First-principles data

Calculations on gamma-Cu9Al4 with DFT-r2SCAN yield a rigidity modulus of 80.0 GPa, a Young's modulus E of 203 GPa, a Poisson's ratio of 0.27, a density ρ of 7.04 g/cc, a K of 148 GPa and an elastic anisotropy (universal index) of 0.00. In experiments on it, the Young's modulus is 186.8 GPa (γ, indentation modulus, assumed Poisson ratio 0.30, diffusion couple layer, Berkovich nanoindentation) and the density is 6.85 g/cm³ (γ).
Calculations on SrPbFeBiO6 (space group F-43m, cubic) (at the lattice parameters of SrPbFeNbO6) with DFT-r2SCAN yield a lowest optical phonon frequency at Γ (imaginary shown as negative) of -180.7 cm-1.
With HISS, we obtain for VCuAl2 (space group P4/mmm, tetragonal) an elastic-constant Debye temperature T_D of 590.7 K.
With DFT-r2SCAN, we obtain for LaCu2As2O4Te2 (space group C2/m, monoclinic) an unscreened Drude plasma energy of 1.91 eV, a minimum unscreened ħω_p over polarizations of 0.10 eV, a lowest bulk plasmon energy of 1.09 eV, a width Δ(ħω) of the transparency band above the plasmon of 0.90 eV and an α_s (opaque sample) of 69 %.
With DFT-r2SCAN, we obtain for La3CuAl (space group C2/m, monoclinic) a resistivity × MFP, worst axis of 30.2 ×10⁻¹⁶ Ω m².
Calculations on SrNbB4 (space group P6/mmm, hexagonal) with TM yield an E_form of -0.45 eV/atom.
Calculations on Sc3SnS6 (space group R-3, rhombohedral) with DFT-r2SCAN yield a scandium electric field gradient (V_zz) of 2.26 ×10²¹ V/m², an asymmetry parameter of the electric field gradient at Sc of 0.52, a Sc NQCC (absolute value) of 12.0 MHz and a position of the highest-frequency peak in the scandium NQR spectrum of 2.50 MHz.
With dielectric-dependent PBE0, we obtain for a gallium nitride channel with an amorphous magnesium titanate dielectric (remark: a learned potential made the glass) a calculated electronic band gap of the insulating layer of 5.235 eV.
With DFT-r2SCAN, we obtain for RbCoIrS3 (space group P2_1/m, monoclinic) an energy above hull (E_hull) of 20 meV/atom, a cohesive energy per atom of 4.31 eV/atom, a density ρ of 5.61 g/cc and a ΔE_f with SOC of -0.734 eV/atom.
With DFT-r2SCAN, we obtain for BaMgZn3 (space group P4_2/mmc, tetragonal) a Ba 5d PDOS at E_F (states/eV/Ba atom) of 1.20 and a Zn 3d PDOS at E_F (states/eV/Zn atom) of 0.005.
With r²SCAN+rVV10, we obtain for ZnGaAlO4 (space group Imma, orthorhombic) a total magnetic moment per atom of 0.00 μB/atom.
With vdW-DF-C09, we obtain for a neutral C-on-Cu antisite in Cu2PtC6N8H6 (space group P-3m1) (69-atom cell, from the pure elements) (remark: doubtful: it includes the strain energy of another functional's geometry) a formation enthalpy of 8.19 eV.